Simulation summary

| Crystal | Space group | Theory | Volume [Å³/atom] |
|---|---|---|---|
| TaMo₂ | P4/mmm | DFT (PBEsol) | 16.0 |
| ZrSn₂Se₄ | Pbam | r2SCAN+rVV10 | 28.6 |
| Na2TlGaPo4 | I-4 | HSE06+D3 | 35.7 |
| InGa₃S₄Te₂ | Cm | r2SCAN meta-GGA | 27.6 |